First-principles data

| crystal | symmetry | method | remark | result |
|---|---|---|---|---|
| CaScGa2 | Amm2 | DFT (r2SCAN) | - | energy above hull (E_hull) 70 meV atom⁻¹; E_coh 3.49 eV/atom; density of states at the Fermi energy 0.43 per eV per atom; bare electronic specific heat coefficient γ 4.04 mJ/(mol K²); theoretical density 4.09 g/cc |
| Ga3NiSr4 | Pmm2 | DFT (r2SCAN) | - | energy above hull (E_hull) 56 meV atom⁻¹; E_coh 2.90 eV/atom; density of states at the Fermi energy 0.76 per eV per atom; bare electronic specific heat coefficient γ 14.32 mJ/(mol K²); theoretical density 4.29 g/cc |
| Sr3Au9In2 | Immm | DFT (r2SCAN) | - | energy above hull (E_hull) 16 meV atom⁻¹; E_coh 3.53 eV/atom; density of states at the Fermi energy 0.34 per eV per atom; bare electronic specific heat coefficient γ 11.3 mJ/(mol K²); theoretical density 11.71 g/cc; SOC-corrected formation energy -0.598 eV/atom |
| In4Rh3La | Im-3m | PBEsol+DMFT | - | electronic specific-heat coefficient γ 29.896 mJ/(mol K²) |
| non-crystalline B18Cr20Fe62 | - | DFT (r2SCAN) | a learned potential made the glass | phonon entropy S_ph (T = 300 K) 3.05 k_B per atom; zero-point vibrational energy 47.2 meV atom⁻¹ |
| Si0.65Na0.3B0.05O1.525 glass | - | r²SCAN+rVV10 | a learned potential made the glass | phonon entropy S_ph (T = 300 K) 1.98 k_B per atom; zero-point vibrational energy 95.0 meV atom⁻¹ |
| GaB2As2Sb | I-4m2 | PET-OMAD-S (machine-learned potential) | - | lowest ω_opt(Γ) (< 0 if imaginary) 88.85 1/cm; isotropically averaged linear thermal expansion coefficient (TEC) at room temperature 5.086 10⁻⁶/K; heat-capacity-weighted average of the mode Grüneisen parameters at room temperature 0.756; C_p at room temperature 122.34 J/(mol K); entropy at 298.15 K 145.32 J/(mol K) |
| Ir4Co4RhTa3 | P2/m | PBEsol+DMFT | - | electronic specific-heat coefficient γ 22.45 mJ/(mol K²) |